Computed values

CaCrP2O7 (space group P-1, No. 2), element: Ca
functional: a learned potential, harmonic, at constant volume, on a structure that the potential relaxed and DFT didn't
harmonic heat capacity at 298 K by a learned potential: 178 J/(mol K)

HfIrCoAl (space group F-43m, No. 216)
functional: PBEsol+DMFT
electronic heat capacity coefficient: 18.744 mJ/(mol K²)